Computed values

| formula | symmetry | method | R(450 nm) [%] | R(550 nm) [%] | R(633 nm) [%] | R(650 nm) [%] |
|---|---|---|---|---|---|---|
| As4 Au3 Cu1 Sr2 | P-4m2, No. 115 | DFT-r2SCAN | 43 | 40 | 40 | 40 |
| Ag1 Ga3 Zr2 | Cm, No. 8 | DFT-r2SCAN | 50 | 49 | 50 | 51 |